DFT results

optB88-vdW predicts that CdMoTeO6 (space group P-421m) has a cell volume V (18 atoms) of 256.7 Å³. MACE-MPA-0+D3(BJ) (machine-learned potential) gives Al3As2Sb (space group Imm2) a conventional cell volume of 293.2 Å³ and a number of formula units Z of 2. r²SCAN predicts that SrBa2S3 (space group Immm) has a volume of the unit cell (12 atoms) of 375.7 Å³ and a volume per atom of 31.31 Å³. SCAN predicts that ordered AlAs0.5P0.5 (space group P-4m2) has a unit cell volume (4 atoms) of 86.47 Å³.